a learned potential, harmonic, on a structure that the potential relaxed and DFT didn't run on ScInTe3 [No. 160] finished: ω_upper/ω_lower of the lowest phonon gap (MLIP, 1 if none) = 1.14, zero-point energy from a machine-learned potential = 23.0 meV atom⁻¹, vibrational contribution to the entropy at T = 298 K (ML potential) = 212.0 J/(mol K)
PET-MAD, harmonic, on a structure that the potential relaxed and DFT didn't run on BaMgSn2Se6 [I4/mcm] finished: ω_upper/ω_lower of the lowest phonon gap (MLIP, 1 if none) = 1.13, zero-point energy from a machine-learned potential = 25.7 meV atom⁻¹, vibrational contribution to the entropy at T = 298 K (ML potential) = 411 J/(mol K)
PET-OMat, harmonic, on a structure that the potential relaxed and DFT didn't run on Y4B3 [No. 51] finished: ω_upper/ω_lower of the lowest phonon gap (MLIP, 1 if none) = 1.42, zero-point energy from a machine-learned potential = 53.9 meV atom⁻¹, vibrational contribution to the entropy at T = 298 K (ML potential) = 184.1 J/(mol K)
a learned potential, harmonic, on a structure that the potential relaxed and DFT didn't run on ordered Hf0.5Zr2.5Zn2 [No. 123] finished: ω_upper/ω_lower of the lowest phonon gap (MLIP, 1 if none) = 1, zero-point energy from a machine-learned potential = 26.7 meV atom⁻¹, vibrational contribution to the entropy at T = 298 K (ML potential) = 183.0 J/(mol K)